DFT results

Q: What does r²SCAN+U give for V2MgO2F6 in P1, no. 1?
A: The B/G is 1.34, the speed of longitudinal sound waves is 4.93 km/s, the shear wave velocity is 3.02 km/s, the average sound velocity is 3.33 km/s, the Debye temperature is 416 K and the minimum lattice thermal conductivity is 1.1 W m-1 K-1.

Q: What does r²SCAN+rVV10 give for PdRb2I2Br4 in I4/mmm, no. 139?
A: The B/G is 2.89, the speed of longitudinal sound waves is 2.44 km/s, the shear wave velocity is 1.19 km/s, the average sound velocity is 1.33 km/s, the Debye temperature is 123 K and the minimum lattice thermal conductivity is 0.26 W m-1 K-1.

Task: estimate the r2SCAN meta-GGA result for the Hf-Nb-Rh compound Hf5NbRh4 in P4/mmm, no. 123 (remark: metallic, and in good metals electrons carry most of the heat).
Answer: B/G 4.46, speed of longitudinal sound waves 4.17 km/s, shear wave velocity 1.73 km/s, average sound velocity 1.96 km/s, Debye temperature 224 K and minimum lattice thermal conductivity 0.62 W m-1 K-1

Task: estimate the r2SCAN meta-GGA result for the Ti-Nb-Al compound Ti4NbAl3 in P4/mmm, no. 123 (remark: metallic, and in good metals electrons carry most of the heat).
Answer: B/G 2.73, speed of longitudinal sound waves 6.41 km/s, shear wave velocity 3.18 km/s, average sound velocity 3.57 km/s, Debye temperature 418 K and minimum lattice thermal conductivity 1.1 W m-1 K-1

Task: estimate the r2SCAN meta-GGA result for the Mn-Cu-Al compound MnCu4Al in Cmmm, no. 65 (remark: metallic, and in good metals electrons carry most of the heat).
Answer: B/G 3.14, speed of longitudinal sound waves 5.16 km/s, shear wave velocity 2.44 km/s, average sound velocity 2.75 km/s, Debye temperature 354 K and minimum lattice thermal conductivity 1.0 W m-1 K-1

Task: estimate the r2SCAN meta-GGA result for the Er-Au compound ErAu in Cmcm, no. 63 (remark: metallic, and in good metals electrons carry most of the heat).
Answer: B/G 5.67, speed of longitudinal sound waves 2.99 km/s, shear wave velocity 1.13 km/s, average sound velocity 1.28 km/s, Debye temperature 135 K and minimum lattice thermal conductivity 0.36 W m-1 K-1

Task: estimate the r2SCAN meta-GGA result for AlCr5Se8 in F-43m.
Answer: B/G 2.37, speed of longitudinal sound waves 4.86 km/s, shear wave velocity 2.53 km/s, average sound velocity 2.83 km/s, Debye temperature 304 K and minimum lattice thermal conductivity 0.72 W m-1 K-1

Task: estimate the r2SCAN meta-GGA result for the Zr-Co-Ru-Ga compound Zr3Co2RuGa3 in P-62m, no. 189 (remark: metallic, and in good metals electrons carry most of the heat).
Answer: B/G 2.21, speed of longitudinal sound waves 5.46 km/s, shear wave velocity 2.90 km/s, average sound velocity 3.24 km/s, Debye temperature 384 K and minimum lattice thermal conductivity 0.99 W m-1 K-1

Task: estimate the r2SCAN meta-GGA result for Pd4La2GeP3 in P-4m2, no. 115 (remark: metallic, and in good metals electrons carry most of the heat).
Answer: B/G 2.92, speed of longitudinal sound waves 4.85 km/s, shear wave velocity 2.35 km/s, average sound velocity 2.64 km/s, Debye temperature 299 K and minimum lattice thermal conductivity 0.77 W m-1 K-1

Task: estimate the r2SCAN meta-GGA result for the magnesium palladium arsenide MgPd5As in P4/mmm, no. 123 (remark: metallic, and in good metals electrons carry most of the heat).
Answer: B/G 2.57, speed of longitudinal sound waves 4.88 km/s, shear wave velocity 2.47 km/s, average sound velocity 2.77 km/s, Debye temperature 329 K and minimum lattice thermal conductivity 0.87 W m-1 K-1

Q: What does r2SCAN meta-GGA give for the Mg-Rh-Sn compound Mg4RhSn2 in Cmmm, no. 65 (remark: metallic, and in good metals electrons carry most of the heat)?
A: The B/G is 1.75, the speed of longitudinal sound waves is 4.87 km/s, the shear wave velocity is 2.77 km/s, the average sound velocity is 3.08 km/s, the Debye temperature is 333 K and the minimum lattice thermal conductivity is 0.76 W m-1 K-1.

Q: What does r2SCAN meta-GGA give for the V-Ir-Ga compound V4Ir5Ga in P4/mmm, no. 123 (remark: metallic, and in good metals electrons carry most of the heat)?
A: The B/G is 2.03, the speed of longitudinal sound waves is 5.46 km/s, the shear wave velocity is 2.98 km/s, the average sound velocity is 3.32 km/s, the Debye temperature is 412 K and the minimum lattice thermal conductivity is 1.1 W m-1 K-1.

Q: What does r2SCAN meta-GGA give for the magnesium niobium oxide Mg3Nb2O8 in C2/m, no. 12?
A: The B/G is 2.07, the speed of longitudinal sound waves is 6.79 km/s, the shear wave velocity is 3.68 km/s, the average sound velocity is 4.11 km/s, the Debye temperature is 538 K and the minimum lattice thermal conductivity is 1.5 W m-1 K-1.

Q: What does r2SCAN meta-GGA give for Ni6Pt in C2/m (remark: metallic, and in good metals electrons carry most of the heat)?
A: The B/G is 2.19, the speed of longitudinal sound waves is 5.48 km/s, the shear wave velocity is 2.92 km/s, the average sound velocity is 3.26 km/s, the Debye temperature is 432 K and the minimum lattice thermal conductivity is 1.2 W m-1 K-1.

Task: estimate the r2SCAN meta-GGA result for the cesium gallium hydride Cs8Ga5H15 in Fd-3, no. 203.
Answer: B/G 1.48, speed of longitudinal sound waves 2.51 km/s, shear wave velocity 1.50 km/s, average sound velocity 1.66 km/s, Debye temperature 173 K and minimum lattice thermal conductivity 0.38 W m-1 K-1

Task: estimate the r2SCAN meta-GGA result for the hafnium titanium nitride Hf3TiN in Pm-3m, no. 221 (remark: metallic, and in good metals electrons carry most of the heat).
Answer: B/G 1.69, speed of longitudinal sound waves 4.95 km/s, shear wave velocity 2.85 km/s, average sound velocity 3.16 km/s, Debye temperature 363 K and minimum lattice thermal conductivity 0.88 W m-1 K-1

Q: What does r2SCAN meta-GGA give for the potassium terbium chromium oxide KTbCr2O8 in P212121, no. 19?
A: The B/G is 1.69, the speed of longitudinal sound waves is 3.99 km/s, the shear wave velocity is 2.30 km/s, the average sound velocity is 2.55 km/s, the Debye temperature is 310 K and the minimum lattice thermal conductivity is 0.80 W m-1 K-1.

Q: What does r²SCAN+rVV10 give for Tb6RhBr10 in P-1?
A: The B/G is 1.69, the speed of longitudinal sound waves is 2.62 km/s, the shear wave velocity is 1.51 km/s, the average sound velocity is 1.67 km/s, the Debye temperature is 159 K and the minimum lattice thermal conductivity is 0.32 W m-1 K-1.

Q: What does r2SCAN meta-GGA give for LaRhC2 in P41?
A: The B/G is 2.61, the speed of longitudinal sound waves is 5.58 km/s, the shear wave velocity is 2.81 km/s, the average sound velocity is 3.15 km/s, the Debye temperature is 379 K and the minimum lattice thermal conductivity is 1.0 W m-1 K-1.

Task: estimate the r2SCAN meta-GGA result for YNiSn in Pnma (remark: metallic, and in good metals electrons carry most of the heat).
Answer: B/G 2.03, speed of longitudinal sound waves 4.70 km/s, shear wave velocity 2.56 km/s, average sound velocity 2.86 km/s, Debye temperature 312 K and minimum lattice thermal conductivity 0.74 W m-1 K-1

Q: What does r2SCAN meta-GGA give for the Pd-Pt-Cu compound PdPt4Cu in P4/mmm, no. 123 (remark: metallic, and in good metals electrons carry most of the heat)?
A: The B/G is 3.63, the speed of longitudinal sound waves is 4.23 km/s, the shear wave velocity is 1.90 km/s, the average sound velocity is 2.14 km/s, the Debye temperature is 261 K and the minimum lattice thermal conductivity is 0.75 W m-1 K-1.

Q: What does r²SCAN+rVV10 give for La4SiTe2Se in P2/m (remark: metallic, and in good metals electrons carry most of the heat)?
A: The B/G is 1.82, the speed of longitudinal sound waves is 4.24 km/s, the shear wave velocity is 2.39 km/s, the average sound velocity is 2.66 km/s, the Debye temperature is 250 K and the minimum lattice thermal conductivity is 0.50 W m-1 K-1.

Task: estimate the r2SCAN meta-GGA result for the Au-Zn-Ga compound Au6Zn8Ga in R-3, no. 148 (remark: metallic, and in good metals electrons carry most of the heat).
Answer: B/G 3.85, speed of longitudinal sound waves 3.61 km/s, shear wave velocity 1.59 km/s, average sound velocity 1.79 km/s, Debye temperature 206 K and minimum lattice thermal conductivity 0.57 W m-1 K-1

Task: estimate the r²SCAN+U result for the iron indium titanium oxide FeIn2TiO6 in P1, no. 1.
Answer: B/G 2.86, speed of longitudinal sound waves 6.37 km/s, shear wave velocity 3.11 km/s, average sound velocity 3.49 km/s, Debye temperature 459 K and minimum lattice thermal conductivity 1.4 W m-1 K-1

Q: What does r²SCAN+U give for the barium calcium vanadium fluoride BaCa2VF8 in P2/m, no. 10?
A: The B/G is 2.56, the speed of longitudinal sound waves is 5.09 km/s, the shear wave velocity is 2.58 km/s, the average sound velocity is 2.89 km/s, the Debye temperature is 352 K and the minimum lattice thermal conductivity is 0.96 W m-1 K-1.

Q: What does r2SCAN meta-GGA give for the calcium gallium silicide Ca2Ga3Si in Pmm2, no. 25 (remark: metallic, and in good metals electrons carry most of the heat)?
A: The B/G is 1.25, the speed of longitudinal sound waves is 5.51 km/s, the shear wave velocity is 3.43 km/s, the average sound velocity is 3.78 km/s, the Debye temperature is 400 K and the minimum lattice thermal conductivity is 0.87 W m-1 K-1.

Task: estimate the r²SCAN+rVV10 result for C9H9Br3 in P-1, no. 2.
Answer: B/G 2.33, speed of longitudinal sound waves 2.86 km/s, shear wave velocity 1.49 km/s, average sound velocity 1.67 km/s, Debye temperature 220 K and minimum lattice thermal conductivity 0.64 W m-1 K-1

Task: estimate the r2SCAN meta-GGA result for the indium gallium nitride InGa7N8 in Cm, no. 8.
Answer: B/G 1.82, speed of longitudinal sound waves 7.19 km/s, shear wave velocity 4.05 km/s, average sound velocity 4.50 km/s, Debye temperature 588 K and minimum lattice thermal conductivity 1.6 W m-1 K-1

Q: What does r2SCAN meta-GGA give for TbAuGe in P63mc (remark: metallic, and in good metals electrons carry most of the heat)?
A: The B/G is 2.05, the speed of longitudinal sound waves is 3.87 km/s, the shear wave velocity is 2.10 km/s, the average sound velocity is 2.35 km/s, the Debye temperature is 253 K and the minimum lattice thermal conductivity is 0.59 W m-1 K-1.

Q: What does r2SCAN meta-GGA give for Y6CoSe5 in C2/m (remark: metallic, and in good metals electrons carry most of the heat)?
A: The B/G is 1.54, the speed of longitudinal sound waves is 4.71 km/s, the shear wave velocity is 2.78 km/s, the average sound velocity is 3.08 km/s, the Debye temperature is 317 K and the minimum lattice thermal conductivity is 0.68 W m-1 K-1.

Q: What does r2SCAN meta-GGA give for NaCl-type NdN?
A: The B/G is 1.43, the speed of longitudinal sound waves is 6.09 km/s, the shear wave velocity is 3.66 km/s, the average sound velocity is 4.05 km/s, the Debye temperature is 468 K and the minimum lattice thermal conductivity is 1.1 W m-1 K-1.
In the lab, NdN (Fm-3m) shows a Debye temperature of 360 K (ceramic, calorimetric, approximate value).

Task: estimate the r²SCAN+U result for ScV2O6 in Cm.
Answer: B/G 3.81, speed of longitudinal sound waves 6.84 km/s, shear wave velocity 3.02 km/s, average sound velocity 3.40 km/s, Debye temperature 453 K and minimum lattice thermal conductivity 1.4 W m-1 K-1